Simulation summary

HSEsol predicts that SbNO (space group No. 24) has a cell volume of 239.8 Å³ and a number of formula units Z of 4.
HSE predicts that CsCl-type BaTe has a cell volume of 75.47 Å³ and a number of formula units Z of 1.